Simulation summary

monoclinic Au4InGe in C2/m was studied in DFT-r2SCAN, where its intensity reflection coefficient at 450 nm equals 65 %, its intensity reflection coefficient at 550 nm equals 67 %, its intensity reflection coefficient at 633 nm equals 70 % and its intensity reflection coefficient at 650 nm equals 70 %.

Within DFT-r2SCAN, tetragonal La2Ni4PtGe3 in P-4m2 is found to have an intensity reflection coefficient at 450 nm of 41 %, an intensity reflection coefficient at 550 nm of 53 %, an intensity reflection coefficient at 633 nm of 59 % and an intensity reflection coefficient at 650 nm of 58 %.

trigonal K3Ag2PbCl9 in P-3m1 was studied in r2SCAN+rVV10, where its intensity reflection coefficient at 450 nm equals 3 %, its intensity reflection coefficient at 550 nm equals 3 %, its intensity reflection coefficient at 633 nm equals 25 % and its intensity reflection coefficient at 650 nm equals 26 %.

Within DFT-r2SCAN, orthorhombic Mg2Au3Zn2 in Cmmm is found to have an intensity reflection coefficient at 450 nm of 81 %, an intensity reflection coefficient at 550 nm of 80 %, an intensity reflection coefficient at 633 nm of 79 % and an intensity reflection coefficient at 650 nm of 78 %.

Within DFT-r2SCAN, tetragonal ZrAs2 in P4/nmm is found to have an intensity reflection coefficient at 450 nm of 53 %, an intensity reflection coefficient at 550 nm of 55 %, an intensity reflection coefficient at 633 nm of 57 % and an intensity reflection coefficient at 650 nm of 56 %.

Within r2SCAN+rVV10, orthorhombic Ba11Sb10 in Immm is found to have an intensity reflection coefficient at 450 nm of 38 %, an intensity reflection coefficient at 550 nm of 41 %, an intensity reflection coefficient at 633 nm of 39 % and an intensity reflection coefficient at 650 nm of 39 %.

cubic GaAlSn in F-43m was studied in DFT-r2SCAN, where its intensity reflection coefficient at 450 nm equals 82 %, its intensity reflection coefficient at 550 nm equals 90 %, its intensity reflection coefficient at 633 nm equals 91 % and its intensity reflection coefficient at 650 nm equals 90 %.

tetragonal NiRh2ZnC in P4/mmm was studied in DFT-r2SCAN, where its intensity reflection coefficient at 450 nm equals 51 %, its intensity reflection coefficient at 550 nm equals 59 %, its intensity reflection coefficient at 633 nm equals 60 % and its intensity reflection coefficient at 650 nm equals 61 %.

hexagonal LaPdAuSn in P63mc was studied in DFT-r2SCAN, where its intensity reflection coefficient at 450 nm equals 37 %, its intensity reflection coefficient at 550 nm equals 42 %, its intensity reflection coefficient at 633 nm equals 43 % and its intensity reflection coefficient at 650 nm equals 43 %.

orthorhombic ZrIrSi2 in Cmcm was studied in DFT-r2SCAN, where its intensity reflection coefficient at 450 nm equals 50 %, its intensity reflection coefficient at 550 nm equals 48 %, its intensity reflection coefficient at 633 nm equals 50 % and its intensity reflection coefficient at 650 nm equals 52 %.

orthorhombic Sr3PtAu2 in Cmmm was studied in DFT-r2SCAN, where its intensity reflection coefficient at 450 nm equals 44 %, its intensity reflection coefficient at 550 nm equals 44 %, its intensity reflection coefficient at 633 nm equals 43 % and its intensity reflection coefficient at 650 nm equals 42 %.

ScRh3C in Pm-3m was studied in DFT-r2SCAN, where its intensity reflection coefficient at 450 nm equals 51 %, its intensity reflection coefficient at 550 nm equals 58 %, its intensity reflection coefficient at 633 nm equals 54 % and its intensity reflection coefficient at 650 nm equals 53 %.